{"compound": "Sc₅AsSe₄", "space_group": "Immm, #71", "method": "the RPA on the bulk modulus (on r2SCAN's orbitals)", "RPA bulk modulus [GPa]": 87.6}
{"compound": "CaMnTa₂N₄", "space_group": "Cmcm, #63", "method": "DFT (r2SCAN)", "D(EF) with spin-orbit interaction [per eV per atom]": 0.05, "cohesive energy per atom with spin-orbit coupling (SOC) [eV/atom]": 6.07}
{"compound": "MgZrBi", "space_group": "P4/nmm, #129", "method": "DFT (r2SCAN)", "resistivity ρ at 300 K [μΩ·cm]": 18}
{"compound": "ZrMn₂Si₂", "space_group": "I4/mmm, #139", "method": "DFT (r2SCAN)", "imaginary part of the interband dielectric function at 0.5 eV": 46, "imaginary part of the interband dielectric function at 0.75 eV": 34, "imaginary part of the interband dielectric function at 1 eV": 25, "imaginary part of the interband dielectric function at 1.25 eV": 22, "imaginary part of the interband dielectric function at 1.5 eV": 20, "imaginary part of the interband dielectric function at 2 eV": 21}
{"compound": "Ba₂AsS₃Br", "space_group": "Pnma, #62", "method": "r2SCAN+rVV10", "average volume of barium atoms by Bader partitioning [Å³]": 26.5, "average volume of arsenic atoms by Bader partitioning [Å³]": 20.8, "average volume of sulfur atoms by Bader partitioning [Å³]": 29.4, "average volume of bromine atoms by Bader partitioning [Å³]": 37.6}
{"compound": "MgBe₂S₃", "space_group": "Cc, #9", "system": "CB electrons", "method": "r2SCAN + SOC", "maximum PF/τ at 300 K with a Seebeck coefficient of at least 100 μV/K in magnitude [×10¹⁰ W/(m K² s)]": 2.7, "maximum PF/τ at 600 K with a Seebeck coefficient of at least 100 μV/K in magnitude [×10¹⁰ W/(m K² s)]": 17}
{"compound": "Y4GaTe2S", "space_group": "P2/m", "method": "r2SCAN+rVV10", "average volume of yttrium atoms by Bader partitioning [Å³]": 16.7, "average volume of gallium atoms by Bader partitioning [Å³]": 34.4, "average volume of tellurium atoms by Bader partitioning [Å³]": 39.5, "average volume of sulfur atoms by Bader partitioning [Å³]": 29.5}
{"compound": "Na₂YbCdSb₂", "space_group": "Pmc2₁, #26", "system": "CB electrons", "method": "HSE06 + SOC", "maximum PF/τ at 300 K [×10¹⁰ W/(m K² s)]": 8.4, "maximum PF/τ at 600 K [×10¹⁰ W/(m K² s)]": 28, "maximum PF/τ at 900 K [×10¹⁰ W/(m K² s)]": 52}
{"compound": "CaHf₂N₃", "space_group": "C2/m, #12", "method": "DFT (r2SCAN)", "energy relative to competing phases [meV per atom]": 20, "D(EF) [per eV per atom]": 0.18}
{"compound": "Ti₂RhSi₂", "space_group": "P4/mbm, #127", "method": "DFT (r2SCAN)", "imaginary part of the interband dielectric function at 3 eV": 15, "imaginary part of the interband dielectric function at 5 eV": 8.3}
{"compound": "magnesite (magnesium carbonate)", "system": "Cl at the O position (Cl_O), in the growth that favours it most", "method": "r2SCAN with HSE06 band edges", "energy of defect formation with the Fermi level at the gap centre [eV]": 3.63}
{"compound": "Fe3Si", "space_group": "I-42m", "measured": "Fe3Si (D0_3, Fm-3m): saturation moment per atom 1.15 μB (polycrystal, 300 K, MPMS magnetometry)", "method": "DFT (r2SCAN)", "magnetic moment [Bohr magnetons per atom]": 1.8}
{"compound": "NaTlTa2O7", "space_group": "Imma", "method": "r2SCAN+rVV10", "ΔEf [eV/atom]": -2.5}
{"compound": "Mg₂NiZn₂", "space_group": "Ibam, #72", "method": "DFT (r2SCAN)", "orbital-resolved DOS at EF for Ni 3d (eV⁻¹ per Ni atom)": 0.35, "orbital-resolved DOS at EF for Zn 3d (eV⁻¹ per Zn atom)": 0.006}
{"compound": "TlSi₃BO₈", "space_group": "P1̄, #2", "method": "DFT (r2SCAN)", "NN B–O separation [Å]": 1.46, "NN Si–O separation [Å]": 1.59, "NN Tl–O separation [Å]": 2.86}
{"compound": "Ti₄CN₂", "space_group": "Cmcm, #63", "method": "DFT (r2SCAN)", "elastic stiffness C11 [GPa]": 496, "elastic stiffness C12 [GPa]": 138, "elastic stiffness C13 [GPa]": 118, "elastic stiffness C22 [GPa]": 446, "elastic stiffness C23 [GPa]": 172, "elastic stiffness C33 [GPa]": 454}
{"compound": "WC-type niobium nitride", "method": "MVS", "near-Fermi-level density of states (DOS, window half-width ≈ 0.2 eV) [states/eV per atom]": 0.068}
{"compound": "CaAg₄F₆", "space_group": "P1, #1", "method": "DFT (r2SCAN)", "electron effective mass m* [m₀]": 0.58}
{"compound": "AgCu₂TaSe₄", "space_group": "P4̄2m, #111", "system": "Sr at the Ag position (Sr_Ag)", "method": "r2SCAN+rVV10 with HSE06 band edges", "transition level ε(0/+1) measured from the VBM [eV]": 1.82, "transition level ε(0/+1) measured down from the CBM [eV]": 0.49}
{"compound": "Cs2YScSe4", "space_group": "P-3m1", "system": "+3.6% biaxial strain in the (11-20) plane, other dimensions held", "method": "hybrid DFT (HSE06)", "computed smallest direct gap [eV]": 2.919, "strain energy per atom [meV per atom]": 21.15, "average of the two in-plane principal stresses (tension taken as positive) [GPa]": 2.851}
{"compound": "Co₃Pt₅", "space_group": "Cmmm, #65", "method": "DFT (r2SCAN)", "average energy of a set of vacancies [eV]": 1.41}
{"compound": "Ca₂LaTaO₆", "space_group": "Pc, #7", "system": "ion: Cu, by: interstitial, directions: 1", "method": "r2SCAN (on a learned potential's structures, which DFT didn't relax again where its forces were small, with any size correction from that potential's own relaxations)", "lowest energy barrier for long-range migration of interstitial Cu [eV]": 0.817}
{"compound": "amorphous HfO₂-SiO₂-ZrO₂ (36 mol% SiO₂ and 18 mol% ZrO₂, balance HfO₂)", "method": "r2SCAN+rVV10", "remark": "a learned potential made the glass", "mass density [g/cm³]": 6.059, "Young's modulus of elasticity [GPa]": 104.788, "average number of nearest neighbors per cation": 5.410, "mean bond length [Å]": 1.979, "formation energy per atom (E_form) [eV/atom]": -3.399}
{"compound": "Co2Si-type distrontium germanide", "system": "at 600 K", "method": "DFT (r2SCAN)", "phonon thermal conductivity along the a axis [W/mK]": 0.68, "lattice thermal conductivity along the b axis [W/mK]": 0.70, "κL along c [W/mK]": 0.75}
{"compound": "Ti2PtZn", "space_group": "I4/mmm", "method": "DFT (r2SCAN)", "Re εr at 633 nm wavelength": -4.1, "absorptive part ε2 of the complex permittivity for 633 nm light": 14}
{"compound": "Ti₃O₃N₂", "space_group": "Cm, #8", "method": "DFT (r2SCAN)", "per-atom electron population of the occupied Ti(3d) states": 2.0, "Ti 3d-band center vs. VBM (occupied states) [eV]": -3.34, "per-atom electron population of the occupied O(2p) states": 4.9, "O 2p-band center vs. VBM (occupied states) [eV]": -3.61, "per-atom electron population of the occupied N(2p) states": 4.1, "N 2p-band center vs. VBM (occupied states) [eV]": -1.99}
{"compound": "Ru2RhNiAl4", "space_group": "Pmm2", "system": "-1% uniaxial strain along [100]", "method": "DFT (r2SCAN)", "near-Fermi-level density of states (DOS, window half-width ≈ 0.2 eV) [states/eV per atom]": 0.206, "strain energy per atom [meV per atom]": 1.176, "stress along the uniaxial loading direction (positive for tension) [GPa]": -2.907}
{"compound": "Fe₃Rh₄In", "space_group": "P4/mmm, #123", "method": "DFT (r2SCAN)", "Re εr at 633 nm wavelength": 6.5, "absorptive part ε2 of the complex permittivity for 633 nm light": 28}
{"compound": "Ba₃Ga₄Ge₄", "space_group": "C2/m, #12", "method": "DFT (r2SCAN)", "reflectance (λ = 450 nm) [%]": 47, "reflectance (λ = 550 nm) [%]": 47, "reflectance (λ = 633 nm) [%]": 47, "reflectance (λ = 650 nm) [%]": 47}
{"compound": "Zn₄InAs₃", "space_group": "R3̄m, #166", "method": "DFT (r2SCAN)", "orbital-resolved DOS at EF for Zn 3d (eV⁻¹ per Zn atom)": 0.003, "orbital-resolved DOS at EF for In 5s (eV⁻¹ per In atom)": 0.085, "orbital-resolved DOS at EF for In 5p (eV⁻¹ per In atom)": 0.13, "orbital-resolved DOS at EF for As 4s (eV⁻¹ per As atom)": 0.011, "orbital-resolved DOS at EF for As 4p (eV⁻¹ per As atom)": 0.10}
{"compound": "Y₂Ni₂Zn", "space_group": "Immm, #71", "method": "DFT (r2SCAN)", "electric field gradient Vzz at Y [×10²¹ V/m²]": 4.33, "yttrium electric field gradient (EFG) asymmetry parameter": 0.14, "electric field gradient Vzz at Ni [×10²¹ V/m²]": 5.54, "nickel electric field gradient (EFG) asymmetry parameter": 0.14, "absolute value of eQV_zz/h at the nickel nucleus [MHz]": 21.7, "frequency of the uppermost Ni NQR line [MHz]": 10.9}
{"compound": "(110) ordered SrZr₀.₅Ti₀.₅N₂ surface", "space_group": "P4mm, #99", "method": "DFT (r2SCAN)", "surface energy γ [J m-2]": 1.4}